Computed values

[r²SCAN+rVV10] glassy (Al2O3)0.481(HfO2)0.519 (remark: a learned potential made the glass): κ_min (Cahill-Pohl, 300 K) = 1.1 W/m·K, Cahill minimum lattice thermal conductivity κ_min at high temperature = 1.3 W/m·K, longitudinal sound speed cL = 5.85 km s⁻¹, shear wave velocity = 3.10 km s⁻¹
[r2SCAN] Cs4MgCdPb2 (space group C2/m): me* = 0.56 m_0
[r²SCAN + spin-orbit coupling] Mg2N4SiSn (space group I-42m, tetragonal), n-type carriers: S (900 K, doping 1e+18 cm⁻³) = -465 μV K⁻¹, S (900 K, doping 1e+19 cm⁻³) = -271 μV K⁻¹, S (900 K, doping 1e+20 cm⁻³) = -108 μV K⁻¹
[r²SCAN+rVV10] Cd5Cs4PdS8 (space group C2, monoclinic), (001) surface (remark: may be polar): γ_surf = 0.84 J m-2
[r2SCAN] CuF6HgRb2 (space group I4/mmm, tetragonal): ΔHf = -2.28 eV per atom
[r²SCAN+rVV10] C19H14FNO2 (space group P-1): average atomic basin volume of carbon from Bader analysis = 10.3 Å3, average atomic basin volume of hydrogen from Bader analysis = 6.2 Å3, average atomic basin volume of oxygen from Bader analysis = 17.9 Å3, average atomic basin volume of nitrogen from Bader analysis = 11.4 Å3, average atomic basin volume of fluorine from Bader analysis = 16.1 Å3
[HSE06] dolomite-type B2MgO6Sn, N_O center: transition level ε(0/1-) measured from the VBM = 3.23 eV, transition level ε(0/1-) measured down from the CBM = 2.61 eV
[r2SCAN] InRhRuSn (space group Pmmm, orthorhombic): intraband plasma frequency = 4.22 eV, rms Fermi velocity ⟨v_F²⟩^(1/2) = 5.53 ×10⁵ m/s, ρ·λ = 18.1 ×10⁻¹⁶ Ω m², lowest Drude plasma frequency = 3.87 eV, maximum Drude plasma frequency = 4.46 eV, ρ0λ along the best axis = 16.9 ×10⁻¹⁶ Ω m²
[r2SCAN] CuIrRhSi (space group F-43m, cubic): bare conduction-electron plasma energy Ep = 5.86 eV, lowest plasmon energy ħω_pl = 20.65 eV, plasmonic quality factor −ε1/ε2 at 633 nm = 0.03, fraction of incident sunlight absorbed by an opaque specimen = 42 %, daylight transmission at 10 nm thickness = 25 %, absorptive part ε2 of the interband dielectric function averaged from 800 to 2500 nm = 20
[r²SCAN, against HSE06's band edges] Li3PaS4 (space group P2/c), Mo on Pa's site: donor ionization energy = 1.50 eV, acceptor level above the VBM = 1.63 eV, min(ET − EV, EC − ET) for the deepest defect level = 1.28 eV, defect luminescence band maximum = 0.99 eV, classical capture barrier height in the configuration coordinate diagram = 0.48 eV
[r²SCAN+rVV10] C16H18N2O3S (space group P-1, triclinic): electron effective mass for density of states calculations = 8.9 m_0, effective density of states in the conduction band at 300 K = 6.7e+20 cm^-3, energy offset of the second conduction band from the first = 0.06 eV, mh = 17 m_0, valence band DOS mass = 9.3 m_0, effective density of states in the valence band at 300 K = 7.1e+20 cm^-3
[HSE06 + spin-orbit coupling] ClH2O6RbSe2Zn (space group P2/c, monoclinic), n-type carriers: S (900 K, doping 1e+18 cm⁻³) = -675 μV K⁻¹, S (900 K, doping 1e+19 cm⁻³) = -477 μV K⁻¹, S (900 K, doping 1e+20 cm⁻³) = -284 μV K⁻¹, S (900 K, doping 1e+21 cm⁻³) = -126 μV K⁻¹